We ran DFT (r2SCAN) on rhombohedral Ba1 F6 Sn1 in R-3m, #166 and found that its Pugh ratio (K/G) is 2.26, its longitudinal speed of sound is 4.21 km/s, its vt is 2.22 km/s, its Debye-averaged speed of sound is 2.48 km/s, its Debye temperature θD is 299 K and its minimum lattice thermal conductivity is 0.79 W/m·K.
When Co2ZnSi in P4/mmm is calculated with DFT (r2SCAN) (remark: metallic, and in good metals electrons carry most of the heat), the Pugh ratio (K/G) is 1.83, the longitudinal speed of sound is 6.50 km/s, the vt is 3.65 km/s, the Debye-averaged speed of sound is 4.06 km/s, the Debye temperature θD is 546 K and the minimum lattice thermal conductivity is 1.6 W/m·K.
We ran DFT (r2SCAN) on orthorhombic In2 Rh1 Sm1 in Cmcm, #63 (remark: metallic, and in good metals electrons carry most of the heat) and found that its Pugh ratio (K/G) is 3.12, its longitudinal speed of sound is 3.83 km/s, its vt is 1.82 km/s, its Debye-averaged speed of sound is 2.04 km/s, its Debye temperature θD is 217 K and its minimum lattice thermal conductivity is 0.53 W/m·K.
We ran DFT (r2SCAN) on LaAu6Al3 in P1 (remark: metallic, and in good metals electrons carry most of the heat) and found that its Pugh ratio (K/G) is 3.77, its longitudinal speed of sound is 3.48 km/s, its vt is 1.54 km/s, its Debye-averaged speed of sound is 1.74 km/s, its Debye temperature θD is 192 K and its minimum lattice thermal conductivity is 0.50 W/m·K.
When triclinic Al1 Cl7 Se1 in P1, #1 is calculated with r²SCAN+rVV10, the Pugh ratio (K/G) is 1.65, the longitudinal speed of sound is 3.06 km/s, the vt is 1.77 km/s, the Debye-averaged speed of sound is 1.96 km/s, the Debye temperature θD is 196 K and the minimum lattice thermal conductivity is 0.41 W/m·K.
We ran DFT (r2SCAN) on monoclinic Ba3 Cu1 O9 Ru2 in P21/m, #11 and found that its Pugh ratio (K/G) is 2.19, its longitudinal speed of sound is 5.15 km/s, its vt is 2.74 km/s, its Debye-averaged speed of sound is 3.07 km/s, its Debye temperature θD is 381 K and its minimum lattice thermal conductivity is 1.0 W/m·K.
When hexagonal Fe6 Ge6 Sc1 in P6/mmm, #191 is calculated with DFT (r2SCAN) (remark: metallic, and in good metals electrons carry most of the heat), the Pugh ratio (K/G) is 1.54, the longitudinal speed of sound is 5.75 km/s, the vt is 3.39 km/s, the Debye-averaged speed of sound is 3.76 km/s, the Debye temperature θD is 466 K and the minimum lattice thermal conductivity is 1.2 W/m·K.
We ran DFT (r2SCAN) on rhombohedral Hf1 Mg1 O6 Y2 in R3, #146 and found that its Pugh ratio (K/G) is 1.89, its longitudinal speed of sound is 6.14 km/s, its vt is 3.42 km/s, its Debye-averaged speed of sound is 3.80 km/s, its Debye temperature θD is 486 K and its minimum lattice thermal conductivity is 1.3 W/m·K.